Simulation summary

We ran r2SCAN+D4 on Ag5BiSe4 [P2/c] and found that its unit cell volume is 450.0 Å³, its number of atoms in the cell is 20 and its volume per atom is 22.50 Å³.
When Heusler LuCu2In [Fm-3m] is calculated with HSE, the volume of the conventional unit cell is 282.5 Å³ and the number of formula units Z is 4.
We ran LDA on CrMn$_{2}$Pt [P4/mmm] (remark: doubtful) and found that its unit cell volume is 47.09 Å³ and its number of atoms in the cell is 4.
When BaCuZnAl [R3m] is calculated with r²SCAN, the volume of the conventional unit cell (hexagonal axes, Z = 3) is 288.1 Å³.
We ran rVV10 on BiSbSe$_{2}$Cl$_{2}$ [Pm] and found that its conventional cell volume is 178.1 Å³ and its number of atoms in the cell is 6.
We ran r2SCAN+rVV10 on Rb$_{6}$ZnS$_{4}$ [P6$_{3}$mc] and found that its cell volume V (Z = 2) is 698.3 Å³ and its volume per atom is 31.74 Å³.
When TiNbMoIr [F$\bar{4}$3m] is calculated with r²SCAN, the unit cell volume is 251.4 Å³ and the number of formula units Z is 4.
When chalcopyrite LiInSe2 [I-42d] is calculated with r²SCAN, the unit cell volume is 421.1 Å³, the number of formula units Z is 4 and the volume per atom is 26.32 Å³.
We ran GGA-PBEsol on GeSnSTe [P4/mmm] and found that its cell volume V is 102.0 Å³ and its number of atoms in the cell is 4.
When Mn$_{3}$Co$_{4}$Ge$_{6}$ [Cmm2] is calculated with r²SCAN, the unit cell volume is 345.0 Å³ and the number of formula units Z is 2.
When K$_{2}$ZnP$_{2}$ [Cmc2$_{1}$] is calculated with r²SCAN, the cell volume V (20 atoms) is 504.2 Å³ and the volume per atom is 25.21 Å³.
When LiZnH$_{3}$ [R$\bar{3}$c] is calculated with optB88-vdW, the cell volume (hexagonal axes, Z = 6) is 296.3 Å³.
We ran r2SCANh on K$_{2}$Te$_{5}$ [C2/m] and found that its unit cell volume (14 atoms) is 530.2 Å³.
When Li$_{3}$Zn [Fm$\bar{3}$m] is calculated with PET-OMat-S (machine-learned potential), the unit cell volume (16 atoms) is 261.5 Å³.
When YCu2Ga2 [P4/nmm] is calculated with r²SCAN, the unit cell volume is 167.8 Å³ and the number of atoms in the cell is 10.
When NaCu3Sb2 [P-3m1] is calculated with r²SCAN, the cell volume is 122.1 Å³, the number of atoms in the cell is 6 and the volume per atom is 20.35 Å³.
When Fe$_{3}$RhN [P4/mmm] is calculated with r²SCAN, the volume of the conventional unit cell is 59.10 Å³ and the number of formula units Z is 1.
We ran GGA-PBEsol on MgZrIrIn [F$\bar{4}$3m] and found that its unit-cell volume (16 atoms) is 282.0 Å³.
We ran r2SCAN+rVV10 on K$_{2}$Cu$_{2}$TiS$_{4}$ [P4$_{2}$/mcm] and found that its unit cell volume is 384.5 Å³ and its number of formula units Z is 2.
We ran PBEsol+D3 on CsSnO$_{6}$I [P312] and found that its cell volume V (9 atoms) is 164.7 Å³ and its volume per atom is 18.30 Å³.
When Mg$_{2}$ZnO$_{3}$ [C2/m] is calculated with Hartree-Fock, the volume of the conventional unit cell (24 atoms) is 225.6 Å³.
We ran r²SCAN on SrAg$_{2}$Te$_{2}$ [I4/mmm] and found that its unit-cell volume is 278.9 Å³, its number of formula units Z is 2 and its volume per atom is 27.89 Å³.
We ran r²SCAN on K$_{3}$NiO$_{2}$ [I4/mmm] and found that its unit cell volume (12 atoms) is 252.6 Å³ and its volume per atom is 21.05 Å³.
When ScTaO$_{4}$ (scandium tantalate) [I4$_{1}$/a] is calculated with GGA-PBE, the unit-cell volume is 268.0 Å³ and the number of atoms in the cell is 24.
We ran GGA-PBEsol on Cd$_{3}$ZnS$_{3}$Te [Pm] and found that its volume of the conventional unit cell is 203.1 Å³ and its number of atoms in the cell is 8.
When SrZnHf$_{2}$O$_{6}$ [P$\bar{1}$] is calculated with r²SCAN, the unit cell volume is 271.2 Å³ and the number of atoms in the cell is 20.
We ran MACE-MPA-0 (machine-learned potential) on Ba$_{3}$Bi$_{2}$C$_{7}$ [I4/mmm] and found that its conventional cell volume is 499.4 Å³ and its number of atoms in the cell is 24.
We ran LDA on H$_{2}$P$_{2}$ZrO$_{6}$ [P$\bar{3}$m1] and found that its volume of the unit cell is 131.7 Å³ and its number of formula units Z is 1.
We ran r²SCAN on BeHg6Te7 [R3m] and found that its unit cell volume (hexagonal axes, Z = 3) is 1414 Å³.
We ran r2SCAN+rVV10 on AgZn$_{2}$AlSe$_{4}$ [I$\bar{4}$] and found that its unit cell volume is 373.6 Å³ and its number of formula units Z is 2.
We ran SevenNet-0 (machine-learned potential) on tetragonal PbTiO3 [P4mm] and found that its unit cell volume (5 atoms) is 71.31 Å³.
We ran GGA-PBEsol on NaCuI$_{2}$O$_{6}$ [Pc] and found that its unit-cell volume (20 atoms) is 322.0 Å³.